Calculated properties

1. Ni<sub>4</sub>ScB<sub>2</sub> (space group I4<sub>1</sub>/amd, tetragonal): r²SCAN net magnetisation 0.00 μB per formula unit
2. Bi<sub>2</sub>AlNaCs<sub>2</sub> (space group Ibam, orthorhombic): r2SCAN+rVV10 net magnetisation 0.00 μB per formula unit
3. PaPtCd (space group P-62m): r²SCAN net magnetisation 0.00 μB per formula unit
4. FeNiSmCaO<sub>6</sub> (space group Pc, monoclinic): r2SCAN+U (remark: 4f moments left out) net magnetisation 5.0 μB per formula unit